Simulation summary

r2SCAN+U gives rhombohedral SrBiFeTiO6 (#146) a magnetic moment of 0.00 μB per formula unit.
DFT-r2SCAN gives cubic Rb2LiYH6 (#225) a magnetic moment of 0.00 μB per formula unit.
DFT-PBEsol gives orthorhombic Fe2Co3Ni3 (#47) (remark: another spin order may be lower) a magnetic moment of 11.79 μB per formula unit.
DFT-r2SCAN gives CuBe4N3 (R-3m) a magnetic moment of 0.00 μB per formula unit.
PBE+U gives orthorhombic CsMnZrF7 (#63) (remark: other calculations of this phase find no net moment) a magnetic moment of 5.0 μB per formula unit.
DFT-HSE06 predicts that Fe6Ga2N (P4/mmm) has a magnetic moment of 12.28 μB per formula unit.
DFT-r2SCAN gives MgPt2Al (P4/mmm) a magnetic moment of 0.00 μB per formula unit.
DFT-r2SCAN gives NaY2ScAl2Hf2O12 (I-42d) a magnetic moment of 0.00 μB per formula unit.